{"compound": "Na2AgAuTe2", "space_group": "#40", "method": "AM05", "remark": "doubtful: it includes the strain energy of another functional's geometry", "energy relative to the P-6m2 order [meV/atom]": 4.657}